Computed values

H_i at the Mo(110)/4H-SiC(0001) interface, 1.22×10¹⁴ cm⁻² by DFT-HSE06 (remark: a lone dopant may differ; an idealized interface; the same calculation in r2SCAN failed its lab check on Si and Ge) → n-SBH shift relative to the undoped interface 0.01 eV